Calculated properties

Calculations on SrYO2 (#29) with r²SCAN+rVV10 yield a magnetic moment of 0.00 μB per formula unit.
Calculations on CsTl(NO3)2 (#160) with DFT (r2SCAN) yield a magnetic moment of 0.00 μB per formula unit.